According to r²SCAN+rVV10, a film of Ti(10-11) (P6<sub>3</sub>/mmc) on CdSiAs<sub>2</sub>(110) (I-42d) has a minimum distance across the interface d<sub>min</sub> of 2.43 Å and an interface dipole of -0.37 eV.
According to r²SCAN+rVV10, a film of Pt(100) (Fm-3m) on Co<sub>3</sub>O<sub>4</sub>(100) (Fd-3m) has a minimum distance across the interface d<sub>min</sub> of 1.96 Å and an interface dipole of 0.193 eV.